Calculated properties

Al6GaRu5 in Immm, no. 71 | r2SCAN meta-GGA | Re(ε) at 633 nm 2.2 | optical dielectric constant (imaginary part, 633 nm) 22